Simulation summary

Li4InAsO6 in C2, O vacancy, site 4c at 0.22 0.15 0.28 by r2SCAN with HSE06 band edges (remark: further charges may be stable) => (2+/0) defect level above the top of the valence band 2.61 eV, (2+/0) defect level below the bottom of the conduction band 2.28 eV, (0/-) defect level above the top of the valence band 4.35 eV, (0/-) defect level below the bottom of the conduction band 0.54 eV, (-/2-) defect level above the top of the valence band 4.37 eV, (-/2-) defect level below the bottom of the conduction band 0.52 eV